DFT results

Cu2FeGeS4 (Pmn21) was studied in r2SCAN, where its unit cell volume equals 295.5 Å³ and its number of formula units Z equals 2.
Within rVV10, β-KBH4 is found to have a cell volume V of 139.3 Å³, a number of formula units Z of 2 and a volume per atom of 11.61 Å³.
Al2PSb (Pmc21) was studied in LDA, where its unit cell volume (8 atoms) equals 193.7 Å³.
TaAl2 (Fm-3m) was studied in PBEsol, where its cell volume V (Z = 4) equals 242.0 Å³.
CoCr2TiSe6 (R3) was studied in PET-OMat-S (machine-learned potential), where its cell volume (hexagonal axes, 30 atoms) equals 583.1 Å³.
Within rev-vdW-DF2, Cu2TaNbS6 (Pmc21) is found to have a unit cell volume of 390.8 Å³ and a number of formula units Z of 2.
Within r2SCAN, Zr5InPb3 (P63/mcm) is found to have a conventional cell volume (18 atoms) of 412.9 Å³.
LaNiSi2 (R-3m) was studied in r2SCAN, where its conventional cell volume (hexagonal axes, 12 atoms) equals 218.7 Å³.
Within HSE06, Mo4Al (I4/m) is found to have a conventional cell volume of 152.1 Å³ and a number of atoms in the cell of 10.
Within PBEsol, HfNb3Ru2 (P4/mmm) is found to have a cell volume of 100.4 Å³ and a number of formula units Z of 1.
Au3NbSe4 (P-43m) was studied in HSE06, where its unit cell volume (Z = 1) equals 226.5 Å³.
MgZn4 (I4/m) was studied in LDA, where its cell volume V equals 149.0 Å³ and its number of formula units Z equals 2.
K2ZnTiO4 (Pca21) was studied in HSE06, where its unit cell volume (64 atoms) equals 1029 Å³ and its volume per atom equals 16.08 Å³.
W2Si3 (I4/mmm) was studied in r2SCAN, where its unit cell volume equals 136.7 Å³ and its number of formula units Z equals 2.
Ti2Ag5B2 (P-3m1) was studied in r2SCAN, where its conventional cell volume equals 131.4 Å³ and its number of atoms in the cell equals 9.
Within r2SCAN, Fe4Ge3 (C2/m) is found to have a volume of the conventional unit cell of 561.5 Å³ and a number of formula units Z of 6.
RhVO4 (P43) was studied in r2SCAN+U, where its unit-cell volume equals 247.0 Å³, its number of atoms in the cell equals 24 and its volume per atom equals 10.29 Å³.
Ti3IrH4 (R32) was studied in r2SCAN, where its unit-cell volume (hexagonal axes, Z = 6) equals 434.4 Å³.
InBr (Cmcm) was studied in MACE-MPA-0 (machine-learned potential), where its unit-cell volume (8 atoms) equals 278.7 Å³.
Within PBEsol, Ge2MoTe4 (C2/m) is found to have a cell volume V of 365.5 Å³ and a number of formula units Z of 2.
CaAg5Ga (I-4m2) was studied in LAK, where its unit-cell volume (Z = 2) equals 294.4 Å³.
Ti3MoAl (Cmcm) was studied in r2SCAN, where its cell volume (20 atoms) equals 323.0 Å³.
Cs2CaGeBr6 (Fm-3m) was studied in r2SCAN+rVV10, where its cell volume equals 1401 Å³ and its number of formula units Z equals 4.
Nb3WSe8 (Cm) was studied in rVV10, where its cell volume V (Z = 2) equals 537.4 Å³.